DFT results

| crystal | method | remark | result |
|---|---|---|---|
| HfN (100)/monolayer PdSe2 junction | r2SCAN+rVV10 | the sheet didn't stay whole | ideal work of separation (unrelaxed) 3.939 J/m²; interlayer spacing at the contact 2.624 Å; contact work function 2.247 eV; sheet-induced vacuum level shift 2.856 eV |
| VSe2/monolayer MoTe2 junction | r2SCAN+rVV10 | - | ideal work of separation (unrelaxed) 0.312 J/m²; interlayer spacing at the contact 3.57 Å; contact work function 5.194 eV; sheet-induced vacuum level shift -0.300 eV |
| ZrC (100)/monolayer PdSe2 junction | r2SCAN+rVV10 | the sheet didn't stay whole | ideal work of separation (unrelaxed) 1.104 J/m²; interlayer spacing at the contact 2.622 Å; contact work function 3.996 eV; sheet-induced vacuum level shift 0.969 eV |
| 1T-TaS2/monolayer PbI2 junction | r2SCAN+rVV10 | - | ideal work of separation (unrelaxed) 0.204 J/m²; interlayer spacing at the contact 3.456 Å; contact work function 5.196 eV |